{"compound": "V₅Re₄", "space_group": "I4/mmm, No. 139", "method": "r²SCAN", "permittivity at 633 nm (ε1)": 5.9, "permittivity at 633 nm (ε2)": 25}
{"compound": "RbAuI₂", "space_group": "R-3m, No. 166", "method": "r2SCAN+rVV10", "electrons per atom (filled shells, Rb 4p)": 6.0, "band centre from the valence band top (filled shells, Rb 4p) [eV]": -10.02, "electrons per atom (filled shells, Au 5d)": 9.8, "band centre from the valence band top (filled shells, Au 5d) [eV]": -1.78, "electrons per atom (filled shells, I 5p)": 5.5, "band centre from the valence band top (filled shells, I 5p) [eV]": -1.36}
{"compound": "cubic titanium trialuminide", "method": "r²SCAN", "root-mean-square Fermi velocity [10⁵ m/s]": 6.37, "plasma frequency along a [eV]": 6.05, "plasma frequency along b [eV]": 6.05, "plasma frequency along c [eV]": 6.05}
{"compound": "K₄La₃BiS₈", "space_group": "R-3m, No. 166", "method": "r2SCAN+rVV10", "mean electron mass [m_e]": 0.84}
{"compound": "Ba₂ScV₃O₁₁", "space_group": "P2₁/c, No. 14", "method": "r²SCAN", "energy above hull [meV/atom]": 12, "cohesive energy [eV/atom]": 6.21, "density [g/cm³]": 4.23}
{"compound": "Co4Pt4Ga", "space_group": "I4/mmm", "method": "r²SCAN", "calculated band gap [eV]": 0.00}
{"compound": "C₈H₉NO₄S", "space_group": "P-1, No. 2", "method": "r2SCAN+rVV10", "hole mass (at 10° from c) [m_e]": 2.2, "hole mass (at 11° from the normal to the bc plane) [m_e]": 4.4}
{"compound": "C₆H₉N₃O₅S", "space_group": "Cc, No. 9", "method": "r2SCAN+rVV10", "mean Bader charge (C) [e]": 0.02, "mean Bader charge (H) [e]": 0.33, "mean Bader charge (O) [e]": -0.90, "mean Bader charge (N) [e]": -0.60, "mean Bader charge (S) [e]": 3.23}
{"compound": "LaPt₄Al₆", "space_group": "P-6m2, No. 187", "method": "r²SCAN", "colour CIELAB (L*)": 78, "colour CIELAB (a*)": 1, "colour CIELAB (b*)": 7, "colour CIELAB (C*)": 7}
{"compound": "Zr2WMo", "space_group": "P4mm", "method": "r²SCAN", "resistivity from phonons at 300 K (in the basal plane) [μΩ cm]": 24.42, "resistivity from phonons at 300 K (along c) [μΩ cm]": 39.42, "electron-phonon coupling constant λ": 0.645, "electrons' mean free path at 300 K [nm]": 3.917}
{"compound": "Ba₂MgC₆O₆N₆", "space_group": "R-3, No. 148", "system": "p-type conduction", "method": "HSE06 + spin-orbit coupling", "remark": "The holes are so heavy that they may hop rather than move in bands, which the calculation assumes", "Seebeck coefficient at 600 K (doping 1e+18 per cm³) [μV/K]": 824, "Seebeck coefficient at 600 K (doping 1e+19 per cm³) [μV/K]": 626, "Seebeck coefficient at 600 K (doping 1e+20 per cm³) [μV/K]": 427, "Seebeck coefficient at 600 K (doping 1e+21 per cm³) [μV/K]": 228}
{"compound": "La₂NiSi", "space_group": "Amm2, No. 38", "method": "r²SCAN", "absorption of a small sphere in water (400 to 700 nm) [μm²/μm³]": 16, "absorption of a small sphere in water (700 to 1350 nm) [μm²/μm³]": 5.0}
{"compound": "CuAlGeS₄", "space_group": "I-4, No. 82", "system": "CB electrons", "method": "HSE06 + spin-orbit coupling", "Seebeck coefficient at 900 K (doping 1e+18 per cm³) [μV/K]": -686, "Seebeck coefficient at 900 K (doping 1e+19 per cm³) [μV/K]": -488, "Seebeck coefficient at 900 K (doping 1e+20 per cm³) [μV/K]": -299, "Seebeck coefficient at 900 K (doping 1e+21 per cm³) [μV/K]": -143}
{"compound": "In2GeSe4", "space_group": "C2/m", "system": "electrons", "method": "HSE06 + spin-orbit coupling", "Seebeck coefficient at 600 K (doping 1e+18 per cm³) [μV/K]": -488, "Seebeck coefficient at 600 K (doping 1e+19 per cm³) [μV/K]": -356, "Seebeck coefficient at 600 K (doping 1e+20 per cm³) [μV/K]": -178, "Seebeck coefficient at 600 K (doping 1e+21 per cm³) [μV/K]": -54}
{"compound": "Li₂SrPH", "space_group": "Cmcm, No. 63", "method": "HSE", "calculated band gap [eV]": 2.13}
{"compound": "MgInAs", "space_group": "R-3m, No. 166", "method": "r2SCAN+rVV10", "plasma frequency [eV]": 2.44, "rms Fermi velocity [×10⁵ m/s]": 5.85, "resistivity times mean free path [×10⁻¹⁶ Ω m²]": 49.2, "lowest plasma frequency [eV]": 2.14, "highest plasma frequency [eV]": 2.58, "resistivity times mean free path along best axis [×10⁻¹⁶ Ω m²]": 43.8}
{"compound": "Au4PdSn3", "space_group": "Pmm2", "method": "r²SCAN", "density of states within about 0.2 eV of the Fermi level [states/eV per atom]": 0.390}
{"compound": "LiBa₂PuO₆", "space_group": "Fm-3m, No. 225", "method": "r²SCAN", "electron density of states mass [m_e]": 23, "effective density of conduction states at 300 K [per cm³]": 2.8e+21, "distance to the next conduction band of its spin [eV]": 0.00, "hole mass [m_e]": 5.8, "hole density of states mass [m_e]": 12, "effective density of valence states at 300 K [per cm³]": 1e+21}
{"compound": "Fr₃MnF₆", "space_group": "I4/mmm, No. 139", "method": "r2SCAN+U", "sizes of spin moments (with spin-orbit coupling, Mn) [μB]": 3.31, "net spin moment (with spin-orbit coupling) [μB per formula unit]": 4.00}
{"compound": "Zn₂Hg₂SSeTe₂", "space_group": "Fmm2, No. 42", "method": "PET-OMAD-S (machine-learned potential)", "volume [Å³/atom]": 27.3}
{"compound": "LaAsS", "space_group": "Pnma, No. 62", "system": "CB electrons", "method": "r2SCAN + spin-orbit coupling", "remark": "The undoped crystal's own electrons and holes change the coefficient by 10 μV/K or more up to 10¹⁸ per cm³ at 300 K, up to 10¹⁹ at 600 K and up to 10²⁰ at 900 K, and the second set's often at heavier doping and lower temperature too. Those values hang on the gap, and on giving electrons and holes the same relaxation time. r2SCAN usually makes a gap too narrow. HSE06 gives these bands a gap of 0.10 eV", "Seebeck coefficient at 600 K (doping 1e+18 per cm³) [μV/K]": -49, "Seebeck coefficient at 600 K (doping 1e+19 per cm³) [μV/K]": -116, "Seebeck coefficient at 600 K (doping 1e+20 per cm³) [μV/K]": -85}
{"compound": "KGaW2O8", "space_group": "P-3m1", "method": "r²SCAN", "hole mass (in the ab plane) [m_e]": 2.6, "hole mass (along c) [m_e]": 3.7}
{"compound": "BOYS", "space_group": "R-3, No. 148", "method": "r²SCAN", "rms displacement along one axis at 298 K (Sr) [Å]": 0.093, "rms displacement along one axis at 298 K (Y) [Å]": 0.075, "rms displacement along one axis at 298 K (B) [Å]": 0.083, "rms displacement along one axis at 298 K (O) [Å]": 0.107}
{"compound": "CuTaWO₇", "space_group": "P2₁, No. 4", "method": "r2SCAN+rVV10", "remark": "the magnetic order is undecided", "largest atomic moment [μB]": 0.70, "magnetisation [T]": 0.05, "size of the spin polarisation at Fermi level [%]": 51, "lead of parallel spins over the best other order [meV per magnetic atom]": -5}